Simulation summary

Sr4LaMn5O15 in C2/m | r2SCAN+U shifted to the HSE06 gap | refractive index at 589 nm (at 45° from b) 0.30 | refractive index at 589 nm (at 24° from a) 3.28 | refractive index at 589 nm (another way at 45° from b) 3.29